Calculated properties

With r2SCAN meta-GGA, we obtain for Sc$_2$Ga in No. 194 a magnetization M of 0.3 Bohr magnetons per atom. Calculations on La3Ga in P21/m with r2SCAN meta-GGA yield a mean net atomic charge of La from Bader analysis of 0.54 e and a mean net atomic charge of Ga from Bader analysis of -1.63 e. Calculations on interstitial Te in CsAgHfTe$_3$ in No. 11 (in the growth that favours it most) with r2SCAN+rVV10 with HSE06 band edges (remark: further charges may be stable) yield an E$_{form}$ (E$_F$ at midgap) of 0.98 eV. Calculations on a (11$\bar{2}$0)-cut slab of MoRuGe (about 8 Å thick (on the ordered crystal's own axes), with Co for the outermost Ru) with DFT (PBEsol) yield a nearest-neighbor distance averaged over all atoms of 2.448 Å, a thickness between the outermost atoms of 6.571 Å and a minimum distance d$_{min}$ from a substitution site to any atom in the rest of the slab of 2.319 Å. With r2SCAN meta-GGA, we obtain for CeRh2Si in Cmcm a theoretical bandgap of 0.0 eV. Calculations on La$_4$Zn$_3$Ge in No. 123 with r2SCAN meta-GGA yield an ε″ (interband, 0.5 eV) of 79, an ε″ (interband, 0.75 eV) of 47, an ε″ (interband, 1 eV) of 34, an ε″ (interband, 1.25 eV) of 32, an ε″ (interband, 1.5 eV) of 26 and an ε″ (interband, 2 eV) of 22. Calculations on Ca$_2$MgRhO$_6$ in No. 12 with r2SCAN meta-GGA yield an energy above the convex hull of 44 meV atom⁻¹, an E$_{coh}$ per atom of 5.01 eV per atom and a density of 4.42 g cm⁻³. With r2SCAN+U, we obtain for BaMnP$_2$O$_7$ in No. 14 a shortest P–O bond length of 1.51 Å, a shortest Mn–O bond length of 2.08 Å and a shortest Ba–O bond length of 2.67 Å. Calculations on BaSeO3 in Pnma with r2SCAN meta-GGA yield a K/μ of 1.88, a speed of longitudinal sound waves of 4.09 km/s, a shear-wave speed c$_s$ of 2.28 km/s, an average speed of sound of 2.54 km/s, a T$_{Debye}$ of 291 K and a minimal lattice thermal conductivity (k$_{min}$) of 0.71 W/m·K. Calculations on amorphous Te-Ge-Sb-Se (34 at.% Ge, 16 at.% Sb and 8 at.% Se, balance Te) with HSE06 hybrid DFT (remark: a learned potential made the glass) yield a theoretical bandgap energy with band tails omitted of 1.292 eV. Calculations on Pd$_4$Cu$_3$Al in No. 139 with r2SCAN meta-GGA yield a K$_0$ of 176 GPa. With r2SCAN meta-GGA, we obtain for La$_2$Rh$_2$Al$_3$ in No. 12 a Fermi-level density of states of 0.59 per eV per atom. With r2SCAN meta-GGA, we obtain for ZrCoSi2 in Immm a rigidity modulus of 96.3 GPa, a Young's modulus of 243 GPa, a Poisson ratio of 0.26, a density of 5.89 g cm⁻³, a bulk modulus (K) of 168 GPa and a Ranganathan–Ostoja-Starzewski anisotropy index of 0.21. Calculations on interstitial O in TiAs$_2$O$_7$ in No. 15 with r2SCAN with HSE06 band edges yield a (+2/+1) CTL above the VBM of 1.06 eV, a (+2/+1) CTL below the CBM of 3.52 eV, a (+1/0) CTL above the VBM of 2.16 eV, a (+1/0) CTL below the CBM of 2.42 eV, a (0/−2) CTL above the VBM of 2.57 eV and a (0/−2) CTL below the CBM of 2.01 eV. Calculations on half-Heusler TiIrSb in No. 216 with r2SCAN shifted to the HSE06 gap yield a RI (long-wavelength limit) of 3.79, an electronic dielectric constant of 14.4, a n at 589 nm of 4.52, an optical absorption edge at 1 μm⁻¹ (direct transitions only) of 2.54 eV, a theoretical energy difference ΔE (absorption onset minus band gap) of 0.85 eV and an optical absorption edge at 10 μm⁻¹ (direct transitions only) of 2.62 eV. Calculations on IrNi$_2$Ge$_4$ in No. 166 with DFT-LDA yield a heat of formation of -0.3 eV per atom. Calculations on Ca8Au2In in C2/m with r2SCAN meta-GGA yield an unscreened free-carrier plasma energy ħω_p of 2.29 eV, a lowest principal unscreened plasma frequency of 2.15 eV, an energy of the lowest plasmon mode of 10.24 eV, a quasi-static Q$_{LSPR}$ (−ε$_1$/ε$_2$) at 633 nm of 0.81, an absorptance averaged over the solar spectrum in the opaque limit of 35 % and a T$_{vis}$ of a 10 nm film of 43 %. With PBEsol+SOC, we obtain for InFeF$_6$ in No. 2 (-1.5% uniaxial strain along [11-20]) a magnetization M of 0.0 Bohr magnetons per atom. With r2SCAN meta-GGA, we obtain for DyPtIn in P-62m a perceptual lightness L* of 76, an a* value of -1, a color parameter b* of -1 and a C*$_{ab}$ of 2. Calculations on a neutral O interstitial in Sr$_2$Pd$_4$SnSb$_3$ in No. 115 (30-atom cell) with r2SCAN meta-GGA yield a maximum displacement of a host atom from its unrelaxed position of 0.292 Å. Calculations on Ag$_2$ZnBr$_4$ in No. 121 with r2SCAN+rVV10 yield an energy above the convex hull of 43 meV atom⁻¹, an E$_{coh}$ per atom of 2.63 eV per atom and a density of 4.90 g cm⁻³. Calculations on amorphous B30Al29Ge29Si12 oxide with r2SCAN+rVV10 (remark: a learned potential made the glass) yield a density of 2.915 g cm⁻³, a Young's modulus of 65.313 GPa, a mean cationic coordination number ⟨CN⟩ of 3.897, an average bond distance of 1.658 Å and a formation energy per atom (E$_{form}$) of -2.475 eV per atom. Calculations on Ca$_8$Rh$_2$Au$_3$ in No. 65 with r2SCAN meta-GGA yield an ε″ (interband, 3 eV) of 5.0 and an ε″ (interband, 5 eV) of 4.0. With LAK, we obtain for TaMoN2 in Pmn21 (remark: doubtful: it includes the strain energy of another functional's geometry) a heat of formation of -0.5 eV per atom.